{"compound": "P2/c InTaO4(010) on Pca21 HfO2(100)", "method": "r2SCAN+rVV10 with HSE06 band edges", "valence band offset (InTaO₄ relative to HfO₂) [eV]": -0.13, "conduction band offset (InTaO₄ relative to HfO₂) [eV]": -0.81}